DFT results

compound & space group & functional & electric field gradient (EFG) Vzz at yttrium nuclei [×10²¹ V/m²] & asymmetry parameter η of the Y EFG tensor & electric field gradient (EFG) Vzz at indium nuclei [×10²¹ V/m²] & asymmetry parameter η of the In EFG tensor & In quadrupolar coupling magnitude [MHz] & highest nuclear quadrupole resonance frequency of indium [MHz] \\
\hline
YInSn2Cl8 & P-1 & r²SCAN+rVV10 & -3.32 & 0.27 & -3.86 & 0.68 & 72.0 & 11.5 \\